DFT results

At the r²SCAN+SOC level, Ga3Al2As4Sb [R3m] shows a unit cell volume (hexagonal axes, 30 atoms) of 719.3 Å³.